Computed values

[GFN1-xTB (tight binding)] Ga5BiAl2O12 [R3]: unit-cell volume (hexagonal axes, Z = 3) = 667.2 Å³
[PBEsol] rock-salt ScS [Fm-3m]: unit-cell volume = 136.1 Å³, number of formula units Z = 4
[r2SCAN+D3(BJ)-ATM] Ti2Rh [I4/mmm]: unit-cell volume (Z = 2) = 90.40 Å³
[r2SCAN+rVV10] CaZn2N2 [P-3m1]: unit-cell volume (5 atoms) = 60.65 Å³
[r2SCAN] Ho5Ni2In4 [Pbam]: unit-cell volume = 500.1 Å³, number of atoms in the cell = 22
[PET-OMat-S+D3(BJ) (machine-learned potential)] Cd4SSeTe2 [R3m]: unit-cell volume (hexagonal axes) = 735.5 Å³, number of atoms in the cell = 24
[r2SCAN+D3(BJ)-ATM] C13H10N4Te5 [C2]: unit-cell volume (Z = 2) = 952.1 Å³
[BLYP] NbMoN2 [P63/mmc]: unit-cell volume (Z = 2) = 87.68 Å³